Computed values

The Ta–Y antisite pair in hexagonal YTa7O19 (yttrium heptatantalate) (space group P-6c2, hexagonal) (charge: 0) was studied in r²SCAN, where its energy to exchange two nearby atoms equals 2.25 eV.